First-principles data

DFT-r2SCAN gives BaErCd4 (space group P6/mmm) a relative width of the superconducting gap distribution on the Fermi surface (r2SCAN functional) of 68 %, a r2SCAN superconducting coherence length in the clean limit of 433 nm, a London magnetic penetration depth of the defect-free crystal from r2SCAN of 76 nm, a λ⟨ω²⟩ of 42.5 meV² and an α²F-weighted log-average phonon energy from r2SCAN of 6.9 meV.